Calculated properties

Q: What does DFT-r2SCAN give for Co5NiPt4 (Pmmm)?
A: The principal component of the electric field gradient at the nickel site is 2.43 ×10²¹ V/m², the absolute value of the nuclear quadrupole coupling constant of nickel is 9.50 MHz and the maximum nickel nuclear quadrupole resonance (NQR) frequency is 4.75 MHz.

Task: estimate the DFT-r2SCAN result for ScCuAg intermetallic (P4/nmm).
Answer: average Bader charge of Sc 1.55 e, average Bader charge of Cu -0.79 e and average Bader charge of Ag -0.76 e

Task: estimate the HSE06 with spin-orbit coupling where it matters, averaged at 300 K, over all directions result for CaGa2N2 (calcium gallium nitride) (Pnnm).
Answer: average hole effective mass (HSE06) 0.46 m0

Q: What does DFT-r2SCAN give for ScPdZnGa intermetallic (F-43m)?
A: The occupation n_3d per Sc atom is 2.1, the barycentre of the filled part of the Sc 3d band referenced to the Fermi energy is -2.19 eV, the occupation n_4d per Pd atom is 9.3, the barycentre of the filled part of the Pd 4d band referenced to the Fermi energy is -3.48 eV, the occupation n_3d per Zn atom is 9.9 and the barycentre of the filled part of the Zn 3d band referenced to the Fermi energy is -7.79 eV.

Task: estimate the DFT-r2SCAN result for MgInRhO4 (magnesium indium rhodium oxide) (P4122) (temperature: 300 K).
Answer: grain-interior phonon thermal conductivity parallel to a at 100 nm grain size 8.8 W/(m K), κL along b in a single 100 nm grain 8.8 W/(m K) and grain-interior phonon thermal conductivity parallel to c at 100 nm grain size 10 W/(m K)

Q: What does DFT-r2SCAN give for Sc13Ru7IrPt6Si (P1)?
A: The V/N is 16.4 Å^3/atom.

Q: What does r2SCAN+rVV10 give for C11H9N3O2S (P21)?
A: The C11 is 22.9 GPa, the C12 is 13.4 GPa, the C13 is 8.3 GPa, the C22 is 21.7 GPa, the C23 is 6.7 GPa and the C33 is 15.8 GPa.

Task: estimate the PBEsol+SOC result for Hf2Pd3Ag intermetallic (P4mm).
Answer: mean density of states in a window of roughly ±0.2 eV centred on EF 0.377 states/eV per atom

Q: What does r2SCAN+U give for CdInVF6 (cadmium indium vanadium fluoride) (C2)?
A: The average Bader charge of Cd is 1.50 e, the average Bader charge of In is 1.00 e, the average Bader charge of V is 2.11 e and the average Bader charge of F is -0.77 e.

Q: What does DFT-PBEsol give for Li5Sc2Ti6C3 (R-3m)?
A: The D_calc is 2.82 g cm⁻³, the decomposition energy ΔEd (compound minus competing phases) is 36 meV atom⁻¹ and the total DOS at the Fermi energy is 0.75 per eV per atom.

Q: What does DFT-r2SCAN give for La8RhPd2 intermetallic (C2/m)?
A: The site-resolved magnetic moment (Rh) is 0.04 μB.

Task: estimate the DFT-r2SCAN result for Fe5Co3 intermetallic (I4/mmm).
Answer: imaginary part of the interband dielectric function at 0.5 eV 26, imaginary part of the interband dielectric function at 0.75 eV 33, imaginary part of the interband dielectric function at 1 eV 39, imaginary part of the interband dielectric function at 1.25 eV 23, imaginary part of the interband dielectric function at 1.5 eV 22 and imaginary part of the interband dielectric function at 2 eV 20

Q: What does r2SCAN+rVV10 give for RbSnSeS2 (P-1)?
A: The average Bader charge of Rb is 0.83 e, the average Bader charge of Sn is 1.58 e, the average Bader charge of Se is -0.45 e and the average Bader charge of S is -0.98 e.

Task: estimate the r2SCAN+rVV10 result for a film of CuInSe2(110) on CuGaSe2(110).
Answer: work of separation per unit area 1.10 J m⁻², minimum atom–atom distance between film and substrate 2.38 angstrom and dipole potential step across the interface 0.0122 eV

Task: estimate the r2SCAN+rVV10 result for KNa2PuCl6 (potassium sodium plutonium chloride) (R3).
Answer: abs(m_spin) on Pu (SOC) 4.55 μB and net spin magnetic moment including spin–orbit interaction 4.85 μB per formula unit

Q: What does PBEsol+D3(BJ) give for GaBP2 (P3m1) (biaxial ε∥ = +1.5%, (0001) plane)?
A: The computed Eg^dir is 0.328 eV.